Computed values

Ag3Au2 in C2/m, no. 12 was studied in EAM (force field), where its unit cell volume equals 167.7 Å³, its number of atoms in the cell equals 10 and its volume per atom equals 16.77 Å³.
La3Rh4Sn4 in Immm, no. 71 was studied in r²SCAN, where its unit cell volume equals 492.6 Å³ and its number of atoms in the cell equals 22.
Within PET-OMAD-S (machine-learned potential), Cu2RuSc8 in C2/m, no. 12 is found to have a unit cell volume of 429.7 Å³ and a number of atoms in the cell of 22.
AuIrSn4 in P4/mmm, no. 123 was studied in PBEsol, where its unit cell volume equals 137.1 Å³, its number of atoms in the cell equals 6 and its volume per atom equals 22.85 Å³.
Ag2AuKS2 in C2/c, no. 15 was studied in r²SCAN, where its unit cell volume equals 648.3 Å³, its number of atoms in the cell equals 24 and its volume per atom equals 27.01 Å³.
Cs2F6LiTb in Fm-3m, no. 225 was studied in r²SCAN, where its unit cell volume (40 atoms) equals 684.4 Å³ and its volume per atom equals 17.11 Å³.
CuAu-ordered AlGaN2 in P-4m2 was studied in MACE-MPA-0 (machine-learned potential), where its unit cell volume (4 atoms) equals 44.62 Å³.
Within r²SCAN, S4Sc2Y in Cmmm, no. 65 is found to have a unit cell volume (14 atoms) of 293.4 Å³ and a volume per atom of 20.96 Å³.
Ca2Cl2HgO2 in C2/m, no. 12 was studied in PBEsol, where its unit cell volume (14 atoms) equals 283.2 Å³ and its volume per atom equals 20.23 Å³.
Zr2Ti2Ag in Cmmm was studied in PET-OMat-S (machine-learned potential), where its unit cell volume equals 394.6 Å³ and its number of atoms in the cell equals 20.
Within GFN1-xTB (tight binding), AsB6N5 in R32, no. 155 is found to have a unit cell volume (hexagonal axes, 36 atoms) of 366.2 Å³ and a volume per atom of 10.17 Å³.
AlNaSe2 in I-42d, no. 122 was studied in PET-OMat-S+D3(BJ) (machine-learned potential) (remark: doubtful: it relaxed to a cell whose proportions differ from the given one's by over 8%), where its unit cell volume equals 403.8 Å³, its number of atoms in the cell equals 16 and its volume per atom equals 25.24 Å³.